According to MACE-MPA-0 (machine-learned potential), In$_3$GaAl$_2$Sb$_6$ in Cm has a unit cell volume (Z = 2) of 787.1 Å³ and a volume per atom of 32.80 Å³.